Simulation summary

monoclinic Ag2BaSiSe2S2 (space group C2, #5)
functional: r2SCAN+rVV10
elastic tensor component C11: 89.2 GPa
elastic tensor component C12: 29.6 GPa
elastic tensor component C13: 36.6 GPa
elastic tensor component C22: 57.1 GPa
elastic tensor component C23: 32.6 GPa
elastic tensor component C33: 88.7 GPa

orthorhombic AlSr2SbSe5 (space group Cmc2_1, #36)
functional: r2SCAN+rVV10
elastic tensor component C44: 18.9 GPa
elastic tensor component C55: 34.7 GPa
elastic tensor component C66: 26.5 GPa

monoclinic Mn2VO7P (space group Cm, #8)
functional: r2SCAN+U and HSE06
elastic tensor component C11: 87.4 GPa
elastic tensor component C12: 70.3 GPa
elastic tensor component C13: 91.9 GPa
elastic tensor component C22: 152 GPa
elastic tensor component C23: 101 GPa
elastic tensor component C33: 177 GPa

monoclinic Y6SbP2Te3 (space group C2/m, #12)
functional: r2SCAN+rVV10
elastic tensor component C11: 157 GPa
elastic tensor component C12: 24.4 GPa
elastic tensor component C13: 33.2 GPa
elastic tensor component C22: 134 GPa
elastic tensor component C23: 61.8 GPa
elastic tensor component C33: 124 GPa

hexagonal gold gallium antimonide Au2Ga2Sb (space group P6_3/mmc, #194)
functional: r2SCAN
elastic tensor component C11: 109 GPa
elastic tensor component C12: 87.4 GPa
elastic tensor component C13: 65.1 GPa
elastic tensor component C33: 136 GPa
elastic tensor component C44: 22.3 GPa

monoclinic Y6Si2TeS3 (space group C2/m, #12)
functional: r2SCAN
elastic tensor component C44: 71.8 GPa
elastic tensor component C55: 43.3 GPa
elastic tensor component C66: 42.2 GPa
elastic tensor component C15: 13.6 GPa
elastic tensor component C25: -7.8 GPa
elastic tensor component C35: -5.1 GPa

SrYCr2O8 (space group F222)
functional: r2SCAN+U
elastic tensor component C11: 234 GPa
elastic tensor component C12: 67.1 GPa
elastic tensor component C13: 67.5 GPa
elastic tensor component C22: 123 GPa
elastic tensor component C23: 109 GPa
elastic tensor component C33: 128 GPa

orthorhombic intermetallic SrRh2Ga2 (space group Fddd, #70)
functional: r2SCAN
elastic tensor component C44: 34.8 GPa
elastic tensor component C55: 39.2 GPa
elastic tensor component C66: 30.3 GPa

monoclinic Ta2CrTe2Se4 (space group Pc, #7)
functional: r2SCAN+rVV10
elastic tensor component C44: 39.8 GPa
elastic tensor component C55: 10.2 GPa
elastic tensor component C66: 9.7 GPa
elastic tensor component C15: 1.6 GPa
elastic tensor component C25: -3.1 GPa
elastic tensor component C35: -11.0 GPa

Ca6Si2O (space group P21/c)
functional: r2SCAN
elastic tensor component C11: 83.6 GPa
elastic tensor component C12: 21.1 GPa
elastic tensor component C13: 26.6 GPa
elastic tensor component C22: 48.2 GPa
elastic tensor component C23: 13.6 GPa
elastic tensor component C33: 86.0 GPa

MgZr(PO4)2·4H2O (space group P-1)
functional: r2SCAN
elastic tensor component C11: 78.9 GPa
elastic tensor component C12: 11.3 GPa
elastic tensor component C13: 25.3 GPa
elastic tensor component C22: 93.4 GPa
elastic tensor component C23: 26.5 GPa
elastic tensor component C33: 121 GPa

monoclinic manganese gold nitride Mn2AuN (space group P2_1/m, #11)
functional: r2SCAN
elastic tensor component C44: 62.2 GPa
elastic tensor component C55: 21.9 GPa
elastic tensor component C66: 60.8 GPa
elastic tensor component C15: 2.5 GPa
elastic tensor component C25: 14.4 GPa
elastic tensor component C35: -9.5 GPa

orthorhombic ErPS (space group Pnma, #62)
functional: r2SCAN
elastic tensor component C11: 198 GPa
elastic tensor component C12: 14.8 GPa
elastic tensor component C13: 51.8 GPa
elastic tensor component C22: 224 GPa
elastic tensor component C23: 42.1 GPa
elastic tensor component C33: 175 GPa

orthorhombic intermetallic LaAg4Al (space group Cmmm, #65)
functional: r2SCAN
elastic tensor component C44: 32.1 GPa
elastic tensor component C55: 37.7 GPa
elastic tensor component C66: 31.0 GPa

cubic intermetallic Mn2CrGa (space group Fm-3m, #225)
functional: r2SCAN
elastic tensor component C11: 121 GPa
elastic tensor component C12: 79.9 GPa
elastic tensor component C44: 91.2 GPa

monoclinic calcium nickel silicide Ca3NiSi3 (space group C2/m, #12)
functional: r2SCAN
elastic tensor component C44: 35.9 GPa
elastic tensor component C55: 40.3 GPa
elastic tensor component C66: 32.0 GPa
elastic tensor component C15: -16.5 GPa
elastic tensor component C25: 10.4 GPa
elastic tensor component C35: -12.1 GPa